DFT results

* AcB6 (space group Im-3m): r2SCAN, for the best-conducting or the mean polarisation Epl of the lowest plasmon mode (best-conducting or average polarization) 3.15 eV
* tetragonal intermetallic CaIn₂Sn (space group P4/mmm, #123): r2SCAN, for the best-conducting or the mean polarisation Epl of the lowest plasmon mode (best-conducting or average polarization) 12.22 eV
* trigonal VWP₂ (vanadium tungsten phosphide) (space group P3̄m1, #164): r2SCAN, for the best-conducting or the mean polarisation Epl of the lowest plasmon mode (best-conducting or average polarization) 23.05 eV
* cubic RhTe (rhodium telluride) (space group Fm3̄m, #225): r2SCAN, for the best-conducting or the mean polarisation Epl of the lowest plasmon mode (best-conducting or average polarization) 7.74 eV